{"compound": "NiCo2FeSe6", "space_group": "#146", "method": "DFT (r2SCAN)", "formation enthalpy [eV atom⁻¹]": -0.27}
{"compound": "BaCdSb2", "space_group": "#129", "method": "DFT (PBEsol)", "formation enthalpy [eV atom⁻¹]": -0.64}
{"compound": "Li3Sn", "space_group": "#225", "method": "DFT (LDA)", "formation enthalpy [eV atom⁻¹]": -0.45}
{"compound": "CdAsP", "space_group": "#24", "method": "DFT (PBEsol)", "formation enthalpy [eV atom⁻¹]": -0.06}
{"compound": "ZrNb3MoN5", "space_group": "#44", "method": "DFT (PBEsol)", "formation enthalpy [eV atom⁻¹]": -1.20}
{"compound": "CaTi3Sb4", "space_group": "#69", "method": "r²SCAN+rVV10", "formation enthalpy [eV atom⁻¹]": -0.74}
{"compound": "RhPdGa2", "space_group": "#123", "method": "DFT (r2SCAN)", "formation enthalpy [eV atom⁻¹]": -0.63}
{"compound": "UNiPt4", "space_group": "#216", "method": "hybrid DFT (HSE06)", "remark": "doubtful: it includes the strain energy of another functional's geometry", "formation enthalpy [eV atom⁻¹]": -0.46}